When MnMo2O8Rb (C2/m) is calculated with PBE+U, the magnetic moment is 0.00 μB per formula unit.

When As2Ba2Mn2Se6Te6Zn11 (P-4m2) is calculated with r²SCAN+rVV10, the magnetic moment is 0.00 μB per formula unit.

We ran r2SCAN on B2Ba2PdPt2 (C2/m) and found that its magnetic moment is 0.00 μB per formula unit.

When Ni4Pt5Zn (P4/mmm) is calculated with r2SCAN, the magnetic moment is 5.19 μB per formula unit.

We ran r2SCAN on Ag2Au8NbTi (P4/mmm) (remark: another spin order may be lower) and found that its magnetic moment is 1.10 μB per formula unit.

When Ga6MgSr12 (Im-3) is calculated with r2SCAN, the magnetic moment is 0.46 μB per formula unit.

We ran PBEsol on CaPd3Zn2 (P6/mmm) and found that its magnetic moment is 0.00 μB per formula unit.

When La2Ni2Sn (Cmmm) is calculated with r2SCAN, the magnetic moment is 0.00 μB per formula unit.

We ran r2SCAN on BHLu2Pd6 (Fm-3m) and found that its magnetic moment is 0.00 μB per formula unit.

When F10MgV2 (C2/m) is calculated with PBE+U, the magnetic moment is 0.00 μB per formula unit.

We ran PBEsol+SOC on O2TeU2 (I4/mmm) and found that its magnetic moment is 5.09 μB per formula unit.

When LuPrSn6 (P4/mmm) is calculated with PBE (remark: another spin order may be lower), the magnetic moment is 2.43 μB per formula unit.

We ran r2SCAN on LuCuSn (F-43m) and found that its magnetic moment is 0.00 μB per formula unit.

When AlF2HO (Pnma) is calculated with PBE, the magnetic moment is 0.00 μB per formula unit.

When Fe2Mg3Y4 (P2/m) is calculated with PBEsol, the magnetic moment is 2.28 μB per formula unit.

We ran r2SCAN on Fe5Hf (F-43m) and found that its magnetic moment is 11.72 μB per formula unit.

We ran r2SCAN on Ca2H6Ru (Fm-3m) and found that its magnetic moment is 0.00 μB per formula unit.

When MnCoSi4 (I41/acd) is calculated with r2SCAN, the magnetic moment is 0.00 μB per formula unit.

When Cu11O26V6 (P-1) is calculated with r²SCAN+U, the magnetic moment is 0.00 μB per formula unit.

We ran r2SCAN on B3LuO6 (Ibam) and found that its magnetic moment is 0.00 μB per formula unit.

When BiO6Sr2Ta (R3) is calculated with PBE, the magnetic moment is 0.00 μB per formula unit.

When CsRhCd4As2 (P4/mmm) is calculated with r2SCAN, the magnetic moment is 0.00 μB per formula unit.

When NaTmS2 (R-3m) is calculated with PBEsol (remark: other calculations of this phase find no net moment), the magnetic moment is 1.97 μB per formula unit.

We ran PBEsol0 on MnO6Sr2W (P21/c) (remark: not the ground state) and found that its magnetic moment is 5.0 μB per formula unit.

We ran rVV10+SOC on CrSeTe (P3m1) and found that its magnetic moment is 2.40 μB per formula unit.

We ran r²SCAN+U on CrKO6Sn2 (Pm) (remark: the magnetic order is undecided) and found that its magnetic moment is 0.00 μB per formula unit.

When CaIn2La3 (P4/mmm) is calculated with PBEsol, the magnetic moment is 0.00 μB per formula unit.

We ran r2SCAN on AsCoRh (Pnma) and found that its magnetic moment is 0.83 μB per formula unit.

When BePt2Sc (P4/mmm) is calculated with r2SCAN, the magnetic moment is 0.00 μB per formula unit.

We ran r²SCAN+rVV10 on SiO2 (P-1) and found that its magnetic moment is 0.00 μB per formula unit.

When CdCsF6Fe (Imma) is calculated with r2SCAN, the magnetic moment is 0.00 μB per formula unit.

When CoFe2Ni (P4/mmm) is calculated with PBEsol, the magnetic moment is 7.13 μB per formula unit.